Simulation summary

At the r2SCAN+U level, orthorhombic BeCr$_{2}$O$_{4}$ (beryllium chromite) in Pnma shows a conventional cell volume (28 atoms) of 253.7 Å³. At the r²SCAN level, monoclinic Ni$_{2}$Co$_{3}$Si$_{10}$ in C2/m shows a conventional cell volume (30 atoms) of 378.0 Å³ and a volume per atom of 12.60 Å³. At the GGA-PBEsol level, body-centered cubic rubidium shows a conventional cell volume of 173.1 Å³ and a number of atoms in the cell of 2. According to r²SCAN, tetragonal Ag$_{2}$SiP$_{2}$ in I$\bar{4}$2d has a conventional cell volume (Z = 4) of 366.6 Å³.